Calculated properties

compound, symmetry, case, theory, remark, result
Fe₆BSi₂, P31m, "neutral Si-on-Fe antisite defect (14-fold site), cell size N_atoms = 27", PBEsol, -, density of states within about 0.4 eV of the Fermi level 0.721 states/eV per atom; spin polarisation near the Fermi level -41.09 %; net spin moment of the cell 30.38 μB; largest spin moment on one atom 2.175 μB
RbCoVCl6, C2, -, r2SCAN+U+rVV10, -, volume 27 Å³ per atom
PbSe(110)/rhombohedral LaAlO₃(11-20) interface, -, -, r2SCAN+rVV10, -, work of separation 0.62 J/m²; shortest distance across 2.47 Å; interface dipole -0.24 eV
Mn₃Co, Immm, -, r2SCAN, -, largest spin moment within a sphere 3.48 μB
HgSc₂Se₄, P-42m, lattice fixed to that of HgGa₂Se₄, HSE06, -, lowest optical phonon at the zone centre (negative if imaginary) 27.11 cm⁻¹
V₄AlC₂P, P-6m2, -, r2SCAN, -, absorption of a small sphere in water (400 to 700 nm) 12 μm²/μm³; absorption of a small sphere in water (700 to 1350 nm) 4.0 μm²/μm³
Tb₂Cu(SO₄)₂(TeO₃)₂, P-1, T = 600 K, r2SCAN, -, lattice thermal conductivity within one 100 nm grain (a) 1.4 W/(m K); lattice thermal conductivity within one 100 nm grain (b) 0.97 W/(m K); lattice thermal conductivity within one 100 nm grain (c) 1.0 W/(m K)
In₂Ga₄Sn₃, C2/m, -, r2SCAN, -, interband ε2 (0.5 eV) 193; interband ε2 (0.75 eV) 100; interband ε2 (1 eV) 82; interband ε2 (1.25 eV) 54; interband ε2 (1.5 eV) 38; interband ε2 (2 eV) 23
Sc2Mn3Co, C2/m, -, r2SCAN+SOC, -, "orbital moments (spins along b, Sc) -0.002 μB"
KMgScCl6, P-31c, -, r2SCAN+rVV10, -, energy above hull 0.0 meV/atom; cohesive energy 4.04 eV/atom; density 2.19 g/cm³
ThNbB₄, Cmmm, -, r2SCAN, -, formation energy -0.7 eV per atom
"CdTe(110)/CdZnTe₂(100) [zincblende (110)] heterostructure, coincidence cell 3", -, -, r2SCAN+rVV10 with HSE06 band edges, this method missed its lab check, valence offset (film less substrate) -0.14 eV; conduction offset (film less substrate) -0.38 eV
Ba₃Cr₂ZrO₉, C2, -, r2SCAN+U, -, bulk modulus 151 GPa
RuN2, Pnnm, at 3 GPa, PET-OMAD-S (machine-learned potential), -, lowest optical phonon at the zone centre (negative if imaginary) 170.1 cm⁻¹
Ag₃PS₄, Pmn2₁, holes, r2SCAN+SOC, -, highest power factor over relaxation time (300 K) 4.9 ×10¹⁰ W/(m K² s); highest power factor over relaxation time (600 K) 12 ×10¹⁰ W/(m K² s); highest power factor over relaxation time (900 K) 18 ×10¹⁰ W/(m K² s)
CaSiF₆, Fm-3m, holes, HSE06+SOC, "The holes are so heavy that they may hop rather than move in bands, which the calculation assumes", highest power factor over relaxation time (300 K) 27 ×10¹⁰ W/(m K² s); highest power factor over relaxation time (600 K) 30 ×10¹⁰ W/(m K² s); highest power factor over relaxation time (900 K) 28 ×10¹⁰ W/(m K² s)